Formula & Symmetry & Method & Volume of the conventional unit cell [Å³] & Number of atoms in the cell \\
\hline
MgIr5Zn2B2 & Cmmm & r²SCAN & 261.6 & 20 \\